First-principles data

Gd1 Re4 Si2 (No. 136) / PBE+U (remark: other calculations of this phase find no net moment) / magnetic moment 7.09 μB/formula unit